Computed values

Crystal, Symmetry, System, Method, Remark, Result
Rb4MgAs2, R-3m, -, r²SCAN+rVV10 shifted to the HSE06 gap, -, calculated absorption onset energy minus bandgap 0.54 eV; absorption threshold for vertical transitions at α = 10 μm⁻¹ 2.23 eV; α at 589 nm (direct transitions only) 8.7 per μm; ideal solar conversion efficiency of a 0.5 micron thick PV cell without phonon-assisted absorption 17.6 %
antiperovskite Ti3InN, -, -, r2SCAN, -, "number of 3d electrons per titanium atom in filled states 2.8; titanium 3d band centre (filled states only, Fermi level at zero) -2.08 eV; number of 5s electrons per indium atom in filled states 1.2; indium 5s band centre (filled states only, Fermi level at zero) -6.89 eV; number of 5p electrons per indium atom in filled states 2.7; indium 5p band centre (filled states only, Fermi level at zero) -2.77 eV"
Au2O(SeO3)2, Pba2, "F substitutional on O, Wyck. 2a, frac. coords. 0 0 0.69", r²SCAN+rVV10 with HSE06 band edges, further charges may be stable, zero-phonon energy for hole capture at a centre of charge 0 1.64 eV; Franck-Condon shift d_FC for capture of a hole by a center of charge 0 0.66 eV; average phonon energy for hole capture in charge state 0 49 meV; lower limit of the Huang-Rhys parameter for hole capture at q = 0 13.5; classical activation barrier to radiationless hole capture at a centre of charge 0 0.36 eV; photoluminescence peak energy for radiative recombination of a valence-band hole with the defect in charge state 0 0.98 eV
Hf2VIn, P4/mmm, -, N12, -, elastic stiffness c13 101.7 GPa; elastic stiffness c33 141.7 GPa; elastic stiffness c44 84.12 GPa; ν (Hill average) 0.308; longitudinal acoustic velocity (polycrystalline average) 4.131 km/s; transverse elastic wave velocity in the polycrystal 2.177 km/s
Mg3Ir, P63cm, "(10-11) surface, ending in Ir over 2 Mg", r2SCAN, -, electron work function 3.7 eV
RbCd4Bi3, P4/mmm, -, r2SCAN, -, modulus of elasticity in shear 8 GPa; modulus of elasticity 21 GPa
Mg8PdSi2, C2/m, -, r2SCAN, -, main component V_zz of the EFG tensor at Pd 4.66 ×10²¹ V/m²; asymmetry parameter of the electric field gradient at Pd 0.51; magnitude of e²qQ/h at the Pd site 74.4 MHz; maximum palladium nuclear quadrupole resonance (NQR) frequency 21.3 MHz; main component V_zz of the EFG tensor at Si -0.75 ×10²¹ V/m²; asymmetry parameter of the electric field gradient at Si 0.56
Mg2In2SeS4, P-3m1, T = 300 K, r²SCAN+rVV10, -, size of cubic forces relative to harmonic forces in per cent for classical thermal motion 21; percent of heat-carrying phonon scattering due to four-phonon processes 11; coherence contribution to lattice thermal conductivity in percent 2
CoNi3Mn2, P3m1, -, PBEsol, -, lowest optical-branch frequency at the BZ center (negative for an imaginary mode) 82.72 1/cm
HP2-SiS2, -, "Ni substitutional on Si (site 3 of 3), substituted fraction x = 1/12", r²SCAN+rVV10, -, calculated HOMO-LUMO gap 0.431 eV
CrMnAl, I4mm, "(101) surface, ending in Cr over Al", r2SCAN, -, electron work function 3.9 eV
KW2O4F5, C2/c, -, HSE06+D3, -, V/N 16 A^3/atom